{"compound": "YMnGe2", "space_group": "Cmcm", "method": "DFT (PBEsol)", "remark": "not the ground state", "unit cell volume [Å³]": 294.2, "number of atoms in the cell": 16}
{"compound": "In2BiSbS4", "space_group": "P2/m", "method": "PET-OMAD-S (machine-learned potential)", "unit cell volume [Å³]": 194.2, "number of atoms in the cell": 8}